Simulation summary

[PBEsol, harmonic] Rh3Pb7 (Im-3m): lowest optical phonon at Γ (negative if imaginary) by PBEsol = 13 cm⁻¹, highest phonon at Γ without the LO shift by PBEsol = 152 cm⁻¹, lowest phonon among the waves that double the cell (negative if imaginary) by PBEsol = 29 cm⁻¹, most imaginary phonon (negative, or 0 if there is none) by PBEsol = 0 cm⁻¹, top of the phonon spectrum by PBEsol = 157 cm⁻¹, mean phonon frequency by PBEsol = 89 cm⁻¹